{"compound": "CuInO", "space_group": "Cc, no. 9", "method": "r2SCAN", "unit-cell volume (96 atoms) [Å³]": 1328}
{"compound": "BaLaTe2F", "space_group": "P4/nmm, no. 129", "method": "r2SCAN", "unit-cell volume (Z = 2) [Å³]": 334.9}
{"compound": "SnSi3O8", "space_group": "C2", "method": "PBEsol", "unit-cell volume [Å³]": 375.0, "number of formula units Z": 2}
{"compound": "tetragonal potassium bifluoride", "method": "vdW-DF2", "unit-cell volume (16 atoms) [Å³]": 222.9}
{"compound": "RbNaCd2Bi2", "space_group": "P4mm, no. 99", "method": "r2SCAN", "unit-cell volume [Å³]": 206.2, "number of formula units Z": 1}
{"compound": "Cr2Pd3Pt3", "space_group": "Fmmm, no. 69", "method": "LDA", "unit-cell volume [Å³]": 443.1, "number of atoms in the cell": 32}
{"compound": "tetragonal strontium titanate", "method": "r2SCAN+D3(BJ)-ATM", "unit-cell volume [Å³]": 236.7, "number of formula units Z": 4}
{"compound": "PNO5", "space_group": "Cc", "method": "r2SCAN+rVV10", "unit-cell volume [Å³]": 370.2, "number of atoms in the cell": 28}
{"compound": "Ti6Nb3NiPd2", "space_group": "Cmmm", "method": "OFR2", "unit-cell volume [Å³]": 378.8, "number of formula units Z": 2}
{"compound": "Sr7Mg16PdP16", "space_group": "Cm, no. 8", "method": "r2SCANh", "unit-cell volume (80 atoms) [Å³]": 1838}
{"compound": "V", "space_group": "Im-3m", "method": "r2SCAN", "unit-cell volume [Å³]": 26.55, "number of atoms in the cell": 2}
{"compound": "Zn2PoO3F2", "space_group": "P-1", "method": "r2SCAN+rVV10", "unit-cell volume (Z = 2) [Å³]": 213.4, "volume per atom [Å³]": 13.34}
{"compound": "K6O(SO4)2", "space_group": "Fm-3m, no. 225", "method": "HSE06", "unit-cell volume [Å³]": 1266, "number of formula units Z": 4}
{"compound": "CsHg3F9", "space_group": "P6/mmm, no. 191", "method": "r2SCAN", "unit-cell volume [Å³]": 250.8, "number of atoms in the cell": 13}
{"compound": "NaLi2CaF5", "space_group": "P4/mmm, no. 123", "method": "r2SCAN", "unit-cell volume (9 atoms) [Å³]": 103.3}
{"compound": "RuNi3Al4", "space_group": "P4/mmm", "method": "PBEsol", "unit-cell volume (Z = 1) [Å³]": 96.92, "volume per atom [Å³]": 12.12}
{"compound": "W4CrFePtCu", "space_group": "P4/nmm", "method": "r2SCAN", "unit-cell volume (32 atoms) [Å³]": 466.9}
{"compound": "Fr2KYBr6", "space_group": "Fm-3m, no. 225", "method": "r2SCAN+SOC", "unit-cell volume (40 atoms) [Å³]": 1642}
{"compound": "VWIrCu", "space_group": "Pmmm, no. 47", "method": "LDA", "unit-cell volume [Å³]": 52.74, "number of formula units Z": 1}
{"compound": "LuCu2Si2", "space_group": "I4/mmm", "method": "PET-MAD-S 1.6 (machine-learned potential)", "unit-cell volume [Å³]": 149.6, "number of formula units Z": 2}
{"compound": "face-centered cubic gold", "method": "r2SCAN", "unit-cell volume (4 atoms) [Å³]": 70.25}
{"compound": "Rb2ClF", "space_group": "P4/mmm, no. 123", "method": "PBEsol+D3", "unit-cell volume [Å³]": 117.8, "number of atoms in the cell": 4}
{"compound": "ScGeNbO6", "space_group": "Pbcn, no. 60", "method": "r2SCAN", "unit-cell volume [Å³]": 389.5, "number of formula units Z": 4, "volume per atom [Å³]": 10.82}
{"compound": "Lu2AsTe", "space_group": "R3m, no. 160", "method": "PBEsol", "unit-cell volume (hexagonal axes, 12 atoms) [Å³]": 292.1, "volume per atom [Å³]": 24.34}